First-principles data

According to r²SCAN+rVV10, Ca₄Sb₂S (space group I4/mmm) has a distance to the convex hull of 96 meV per atom, a cohesion energy of 3.99 eV atom⁻¹, a ρ_calc of 3.38 g/cm³ and an energy of formation including the spin-orbit interaction of -1.483 eV atom⁻¹.
At the r2SCAN level, CoMn2RuN4 (space group P1) shows a n(N 2p) per atom summed over filled states of 4.1 and a band center ε_2p − EF of occupied N states of -5.61 eV.
According to r2SCAN, Sr₄Ag₃Zn (space group Pmm2) has a ρλ figure of merit along the worst transport axis of 32.0 ×10⁻¹⁶ Ω m².
According to r2SCAN, Tl₃NpV₂S₆ (space group C2/m) has a computed band-gap energy of 0.0 eV.
At the r²SCAN+rVV10 level, C₈H₁₀Br₂MnN₄O₂ (space group C2/c) shows a shear modulus μ of 6.0 GPa, a Young's modulus E of 16.2 GPa, a transverse contraction ratio of 0.34, a ρ_calc of 2.26 g/cm³, a bulk modulus B of 17.3 GPa and a universal anisotropy index A^U of 1.1.
According to r2SCAN, InOF (space group P4₁2₁2) has a K0 of 132 GPa.
At the r2SCAN level, WRhPt6 (space group I4/mmm) shows a mean Bader effective charge QB of W of 1.44 e, a mean Bader effective charge QB of Rh of -0.03 e and a mean Bader effective charge QB of Pt of -0.23 e.
At the r²SCAN+rVV10 level, BaCuSbSe₃ (space group Pbam) shows a computed direct gap Eg^dir of 0.91 eV and a computed band gap including spin-orbit coupling of 0.90 eV.
According to r2SCAN, PdAu₂ (space group C2/m) has a Fermi-level DOS including spin-orbit effects of 0.33 per eV per atom.
According to LDA, a HfS₂(001) slab (space group Fd3̄m) (12.8 Å slab) has a valence band maximum below the vacuum level of 6.0 eV.
At the r2SCAN level, Pd₆PtCu₂ (space group P4₂/mnm) shows a Pd 4d partial density of states at the Fermi level per eV per Pd atom of 1.00, a Pt 5d partial density of states at the Fermi level per eV per Pt atom of 1.28 and a Cu 3d partial density of states at the Fermi level per eV per Cu atom of 0.34.
According to r²SCAN+rVV10, RaSr₅Se₆ (space group C2/m) has an EFG Vzz (Ra) of 1.50 ×10²¹ V/m² and an EFG asymmetry (Ra) of 0.61.
At the HSE06 level, the (0001) surface of MgBe2N2 (space group P-3m1) (ending in Be over N, from the bulk band edges) shows a surface electron affinity of -0.4 eV.
At the r²SCAN+rVV10 level, amorphous Hf-Si-Y-O (cation ratio Hf:Si:Y = 82:13:5) (remark: a learned potential made the glass) shows an average Hf Born effective charge Z* of 4.92 e, an average O Born effective charge Z* of -2.38 e, an average Si Born effective charge Z* of 3.54 e and an average Y Born effective charge Z* of 3.95 e.
According to r²SCAN-L, Y₄AgAl₃ (space group I4/mmm) has an enthalpy of formation of -0.4 eV atom⁻¹.
At the r2SCAN level, Zr₂TiNi₄Sb₄ (space group I4̄2m) (remark: signs depend on the cell's orientation) shows an e14 of -0.14 C m⁻² and an e36 of -0.10 C m⁻².
At the r2SCAN level, SrMoTeO₆ (space group P312) (with the lattice vectors of SrMnTeO₆) shows an isotropic shear modulus μ (Hill approximation) of 32.48 GPa, a polycrystalline Young's modulus (Hill) of 90.47 GPa, a single-crystal elastic constant C11 of 245.6 GPa, a single-crystal elastic constant C12 of 185.3 GPa and a single-crystal elastic constant C13 of 90.85 GPa.
At the HSE06 level, BaSrAg2Te2F2 (space group P4mm) shows an ε∞ of 5.48, a RI of 2.34, an optical birefringence of 0.285, a sub-gap reflectivity R of 0.161 and a clamped-ion polarisability of 27.4 Å³ per formula unit.
At the r2SCAN level, La₂ScCo₉ (space group R3̄m) shows a n(La 5d) per atom summed over filled states of 2.7, a band center ε_5d − EF of occupied La states of -2.53 eV, a n(La 4f) per atom summed over filled states of 0.3, a band center ε_4f − EF of occupied La states of -1.65 eV, a n(Sc 3d) per atom summed over filled states of 1.8 and a band center ε_3d − EF of occupied Sc states of -2.30 eV.
At the r²SCAN+rVV10 level, Ba₃InBi (space group C2/m) shows a ρλ figure of merit along the worst transport axis of 47.9 ×10⁻¹⁶ Ω m².
According to r²SCAN+rVV10, TlNpS2F (space group P21/m) has a minimum neptunium–fluorine bond distance d_min of 2.10 angstrom, a minimum neptunium–sulfur bond distance d_min of 2.67 angstrom and a minimum thallium–fluorine bond distance d_min of 2.84 angstrom.
At the r2SCAN level, the Se 3d core level of SrLaAsSe (space group R3m) (reference: 2H-NbSe2, in space group 194) shows a core-level-to-VBM binding energy difference of 53.27 eV, a shift in binding energy of 0.17 eV, a core-level shift in the initial-state approximation of -0.62 eV and a screening contribution to the core-level shift of 0.79 eV.
At the r2SCAN level, Sr₂Ag₂SeSF₂ (space group P4mm) shows a powder SHG coefficient of 1.40 pm/V, a maximum second-order NLO coefficient d for co-polarized fundamental and SH waves of 1.67 pm/V and a nonlinear optical Miller delta δM of 0.024 pm/V.
At the MACE-MPA-0 (machine-learned potential) level, Heusler ZrPd₂Al (space group Fm3̄m) (under biaxial strain of +2% in the (001) plane) shows a lowest Γ-point phonon frequency excluding acoustic modes (imaginary reported as negative) of 88.33 1/cm.